First-principles data

When Ag2MgSn2Cl8 (Pnn2) is calculated with a search for surface states (r2SCAN+rVV10), the calculated energy range of the band gap covered by surface states is 0.00 eV, the calculated in-gap extent of occupied surface states above the bulk VBM is 0.00 eV and the calculated extension of empty surface states into the gap from the conduction band edge is 0.00 eV.